Computed values

In2SiTe6 (C2/c) | r2SCAN+rVV10 shifted to the HSE06 gap | zero-frequency electronic refractive index 3.19 | high-frequency dielectric constant 10.2 | refractive index at 589 nm 3.84 | static electronic birefringence 0.622 | Δn at 589 nm 1.302 | energy at which direct absorption first reaches 1 per micrometre 1.41 eV
LaNi2Ga5 (Immm) | r²SCAN | mean atomic volume 17 Å^3/atom
CrSiF6 (P-1), for T = 300 K | r2SCAN+U | force from third-order IFCs as % of that from second-order IFCs at classical thermal displacements 15 | percentage share of four-phonon interactions in the scattering of heat-conducting phonons 24 | coherences' conductivity κC as a percentage of total lattice thermal conductivity 7
WMo3Se8 (P-6m2) | GW (G0W0@r2SCAN) | calculated energy band gap 1.3 eV